DFT results

CdAl4P4Se (space group R3m) by r2SCAN+SOC -> equilibrium electron-hole pair density of the undoped crystal at 900 K 1.5e+15 per cm³
Na₂O₇P₂Pd (space group C2/c), Pd_Na defect by r2SCAN with HSE06 band edges -> E_rel (e⁻ capture at q = +1) 0.96 eV, average phonon energy for electron capture in charge state +1 62 meV, Huang–Rhys factor (lower bound) for electron capture in the +1 charge state 15.7